Computed values

When ZrSbSe₄ (C2/m, #12) is calculated with r2SCAN+rVV10 (remark: metallic, and in good metals electrons carry most of the heat), the ratio of bulk to shear moduli (K/G) is 1.89, the longitudinal sound velocity v_L is 3.17 km/s, the transverse elastic wave velocity v_t is 1.76 km/s, the average acoustic velocity is 1.96 km/s, the θ_Debye is 195 K and the lower limit of lattice thermal conductivity is 0.42 W/m-K.

We ran r2SCAN+rVV10 on Cs2HfI6 (Fm-3m) and found that its ratio of bulk to shear moduli (K/G) is 1.80, its longitudinal sound velocity v_L is 2.17 km/s, its transverse elastic wave velocity v_t is 1.22 km/s, its average acoustic velocity is 1.36 km/s, its θ_Debye is 116 K and its lower limit of lattice thermal conductivity is 0.21 W/m-K.

We ran r2SCAN on HfTiN₂ (P6₃/mmc, #194) (remark: metallic, and in good metals electrons carry most of the heat) and found that its ratio of bulk to shear moduli (K/G) is 1.41, its longitudinal sound velocity v_L is 7.23 km/s, its transverse elastic wave velocity v_t is 4.36 km/s, its average acoustic velocity is 4.82 km/s, its θ_Debye is 652 K and its lower limit of lattice thermal conductivity is 1.8 W/m-K.

We ran r2SCAN+rVV10 on Ba2GeAsN (P21/m) and found that its ratio of bulk to shear moduli (K/G) is 1.99, its longitudinal sound velocity v_L is 3.73 km/s, its transverse elastic wave velocity v_t is 2.05 km/s, its average acoustic velocity is 2.28 km/s, its θ_Debye is 228 K and its lower limit of lattice thermal conductivity is 0.49 W/m-K.

We ran r2SCAN on Cu₃Ag (Pmmm, #47) (remark: metallic, and in good metals electrons carry most of the heat) and found that its ratio of bulk to shear moduli (K/G) is 4.35, its longitudinal sound velocity v_L is 4.38 km/s, its transverse elastic wave velocity v_t is 1.84 km/s, its average acoustic velocity is 2.08 km/s, its θ_Debye is 264 K and its lower limit of lattice thermal conductivity is 0.81 W/m-K.

We ran r2SCAN on Cr4ZnGeC2 (P-6m2) (remark: metallic, and in good metals electrons carry most of the heat) and found that its ratio of bulk to shear moduli (K/G) is 1.52, its longitudinal sound velocity v_L is 5.92 km/s, its transverse elastic wave velocity v_t is 3.50 km/s, its average acoustic velocity is 3.88 km/s, its θ_Debye is 504 K and its lower limit of lattice thermal conductivity is 1.4 W/m-K.

We ran r2SCAN on RhSiTe (P2₁/c, #14) and found that its ratio of bulk to shear moduli (K/G) is 1.59, its longitudinal sound velocity v_L is 5.58 km/s, its transverse elastic wave velocity v_t is 3.26 km/s, its average acoustic velocity is 3.62 km/s, its θ_Debye is 402 K and its lower limit of lattice thermal conductivity is 0.94 W/m-K.

When LiMnPO4 (Pnma) is calculated with r2SCAN+U, the ratio of bulk to shear moduli (K/G) is 1.98, the longitudinal sound velocity v_L is 6.66 km/s, the transverse elastic wave velocity v_t is 3.66 km/s, the average acoustic velocity is 4.07 km/s, the θ_Debye is 549 K and the lower limit of lattice thermal conductivity is 1.6 W/m-K.

When CaRu₆As₄ (P-6m2, #187) is calculated with r2SCAN (remark: metallic, and in good metals electrons carry most of the heat), the ratio of bulk to shear moduli (K/G) is 2.15, the longitudinal sound velocity v_L is 5.98 km/s, the transverse elastic wave velocity v_t is 3.20 km/s, the average acoustic velocity is 3.58 km/s, the θ_Debye is 429 K and the lower limit of lattice thermal conductivity is 1.1 W/m-K.

We ran r2SCAN on YTa₄C₄ (I4/m, #87) (remark: metallic, and in good metals electrons carry most of the heat) and found that its ratio of bulk to shear moduli (K/G) is 1.50, its longitudinal sound velocity v_L is 6.08 km/s, its transverse elastic wave velocity v_t is 3.61 km/s, its average acoustic velocity is 4.00 km/s, its θ_Debye is 505 K and its lower limit of lattice thermal conductivity is 1.3 W/m-K.

We ran r2SCAN on Sc2ZrNi3Al3 (Amm2) (remark: metallic, and in good metals electrons carry most of the heat) and found that its ratio of bulk to shear moduli (K/G) is 2.32, its longitudinal sound velocity v_L is 6.24 km/s, its transverse elastic wave velocity v_t is 3.27 km/s, its average acoustic velocity is 3.65 km/s, its θ_Debye is 434 K and its lower limit of lattice thermal conductivity is 1.1 W/m-K.

We ran r2SCAN+rVV10 on CH₇CuN₉ (C2/c, #15) and found that its ratio of bulk to shear moduli (K/G) is 2.27, its longitudinal sound velocity v_L is 4.70 km/s, its transverse elastic wave velocity v_t is 2.48 km/s, its average acoustic velocity is 2.77 km/s, its θ_Debye is 398 K and its lower limit of lattice thermal conductivity is 1.3 W/m-K.

When BaAl₄O₇ (Pnma, #62) is calculated with r2SCAN, the ratio of bulk to shear moduli (K/G) is 1.11, the longitudinal sound velocity v_L is 4.84 km/s, the transverse elastic wave velocity v_t is 3.10 km/s, the average acoustic velocity is 3.40 km/s, the θ_Debye is 426 K and the lower limit of lattice thermal conductivity is 1.1 W/m-K.

We ran r2SCAN+rVV10 on Sr₂La₄As₃O₂ (I4/mmm, #139) (remark: metallic, and in good metals electrons carry most of the heat) and found that its ratio of bulk to shear moduli (K/G) is 1.90, its longitudinal sound velocity v_L is 4.52 km/s, its transverse elastic wave velocity v_t is 2.51 km/s, its average acoustic velocity is 2.80 km/s, its θ_Debye is 281 K and its lower limit of lattice thermal conductivity is 0.61 W/m-K.

When WFe₂P₁₂ (Pbcn, #60) is calculated with r2SCAN, the ratio of bulk to shear moduli (K/G) is 1.19, the longitudinal sound velocity v_L is 8.13 km/s, the transverse elastic wave velocity v_t is 5.11 km/s, the average acoustic velocity is 5.63 km/s, the θ_Debye is 689 K and the lower limit of lattice thermal conductivity is 1.7 W/m-K.

When Sc₂NiIr (P4/mmm, #123) is calculated with r2SCAN (remark: metallic, and in good metals electrons carry most of the heat), the ratio of bulk to shear moduli (K/G) is 2.31, the longitudinal sound velocity v_L is 5.08 km/s, the transverse elastic wave velocity v_t is 2.66 km/s, the average acoustic velocity is 2.98 km/s, the θ_Debye is 351 K and the lower limit of lattice thermal conductivity is 0.91 W/m-K.

We ran r2SCAN on NbFe₄Zn (F-43m, #216) (remark: metallic, and in good metals electrons carry most of the heat) and found that its ratio of bulk to shear moduli (K/G) is 1.78, its longitudinal sound velocity v_L is 5.87 km/s, its transverse elastic wave velocity v_t is 3.33 km/s, its average acoustic velocity is 3.70 km/s, its θ_Debye is 470 K and its lower limit of lattice thermal conductivity is 1.3 W/m-K.

When Ca₂SnVO₆ (P2₁/c, #14) is calculated with r2SCAN+U, the ratio of bulk to shear moduli (K/G) is 1.90, the longitudinal sound velocity v_L is 7.79 km/s, the transverse elastic wave velocity v_t is 4.33 km/s, the average acoustic velocity is 4.83 km/s, the θ_Debye is 635 K and the lower limit of lattice thermal conductivity is 1.8 W/m-K.

When TaNbCAs (P-6m2, #187) is calculated with r2SCAN (remark: metallic, and in good metals electrons carry most of the heat), the ratio of bulk to shear moduli (K/G) is 1.66, the longitudinal sound velocity v_L is 6.20 km/s, the transverse elastic wave velocity v_t is 3.58 km/s, the average acoustic velocity is 3.98 km/s, the θ_Debye is 488 K and the lower limit of lattice thermal conductivity is 1.3 W/m-K.

When Sr₂Zn₃AlSn₄ (P-4m2, #115) is calculated with r2SCAN (remark: metallic, and in good metals electrons carry most of the heat), the ratio of bulk to shear moduli (K/G) is 2.45, the longitudinal sound velocity v_L is 3.74 km/s, the transverse elastic wave velocity v_t is 1.92 km/s, the average acoustic velocity is 2.15 km/s, the θ_Debye is 220 K and the lower limit of lattice thermal conductivity is 0.50 W/m-K.

We ran r2SCAN on Hf₂Rh₃Pt₃ (Pmmm, #47) (remark: metallic, and in good metals electrons carry most of the heat) and found that its ratio of bulk to shear moduli (K/G) is 1.91, its longitudinal sound velocity v_L is 5.01 km/s, its transverse elastic wave velocity v_t is 2.78 km/s, its average acoustic velocity is 3.10 km/s, its θ_Debye is 371 K and its lower limit of lattice thermal conductivity is 0.95 W/m-K.

When Pd2InGe (P21/m) is calculated with r2SCAN (remark: metallic, and in good metals electrons carry most of the heat), the ratio of bulk to shear moduli (K/G) is 3.94, the longitudinal sound velocity v_L is 4.13 km/s, the transverse elastic wave velocity v_t is 1.80 km/s, the average acoustic velocity is 2.03 km/s, the θ_Debye is 230 K and the lower limit of lattice thermal conductivity is 0.62 W/m-K.

When Sc₃Ga₂Al₄ (C2/m, #12) is calculated with r2SCAN (remark: metallic, and in good metals electrons carry most of the heat), the ratio of bulk to shear moduli (K/G) is 1.30, the longitudinal sound velocity v_L is 6.80 km/s, the transverse elastic wave velocity v_t is 4.19 km/s, the average acoustic velocity is 4.63 km/s, the θ_Debye is 526 K and the lower limit of lattice thermal conductivity is 1.2 W/m-K.

We ran r2SCAN on Cd2SnSiP4 (I-4) and found that its ratio of bulk to shear moduli (K/G) is 2.02, its longitudinal sound velocity v_L is 5.24 km/s, its transverse elastic wave velocity v_t is 2.86 km/s, its average acoustic velocity is 3.19 km/s, its θ_Debye is 332 K and its lower limit of lattice thermal conductivity is 0.75 W/m-K.